RPBE run on FeCo5Al4(110) [P4/mmm] (remark: on (110), next to Al, Co and Fe) finished: energy of N2's fragments side by side in RPBE = -0.22 eV